According to PBEsol+DMFT, a (001) film of ScTiSi (about 7 Å thick (on the ordered crystal's own axes)) has an electronic heat capacity coefficient γ of 7.629 mJ/(mol K²).
According to PBEsol+DMFT, the (10-10) surface of Sc2TiZn6 (P6/mmm) (19.2 Å film) has an electronic heat capacity coefficient γ of 24.273 mJ/(mol K²).
According to PBEsol+DMFT, the (100) surface of CaRuCoAs2 (I-4m2) (4.0 Å film) has an electronic heat capacity coefficient γ of 18.685 mJ/(mol K²).
According to PBEsol+DMFT, ScPd4AlGa2 (P4/mmm) has an electronic heat capacity coefficient γ of 7.464 mJ/(mol K²).
At the PBEsol+DMFT level, Al3Ni2Co (P-3m1) shows an electronic heat capacity coefficient γ of 12.984 mJ/(mol K²).
According to PBEsol+DMFT, GaNiPtHf (P-6m2) has an electronic heat capacity coefficient γ of 5.620 mJ/(mol K²).
At the PBEsol+DMFT level, WPtMo2S8 (P-6m2) shows an electronic heat capacity coefficient γ of 8.26 mJ/(mol K²).
According to PBEsol+DMFT, Co2Mn13 (C2/m) has an electronic heat capacity coefficient γ of 103.30 mJ/(mol K²).
According to PBEsol+DMFT, NiSi2 (Fm-3m) (+2.4% biaxial strain in the (111) plane) has an electronic heat capacity coefficient γ of 2.262 mJ/(mol K²).
According to PBEsol+DMFT, Ta2NbCo6Ga3 (Immm) has an electronic heat capacity coefficient γ of 71.54 mJ/(mol K²).
According to PBEsol+DMFT, Ni3Pt2Ir2 (C2/m) has an electronic heat capacity coefficient γ of 40.425 mJ/(mol K²).
At the PBEsol+DMFT level, Cr2LaSi2C (P4/mmm) shows an electronic heat capacity coefficient γ of 22.782 mJ/(mol K²).
At the PBEsol+DMFT level, Rh5Co (P-3m1) shows an electronic heat capacity coefficient γ of 35.916 mJ/(mol K²).
According to PBEsol+DMFT, GaInPd2ScLa (Cm) has an electronic heat capacity coefficient γ of 12.576 mJ/(mol K²).
According to PBEsol+DMFT, AlCr3Y2 (R-3m) has an electronic heat capacity coefficient γ of 43.596 mJ/(mol K²).
At the PBEsol+DMFT level, α-VSr2O4 shows an electronic heat capacity coefficient γ of 33.215 mJ/(mol K²).